DFT results

| Crystal | Symmetry | Method | Unit cell volume [Å³] | Number of formula units Z | Volume per atom [Å³] |
|---|---|---|---|---|---|
| MnCu₂Ga₃ | P4/mmm | MACE-MPA-0 (machine-learned potential) | 82.52 | 1 | 13.75 |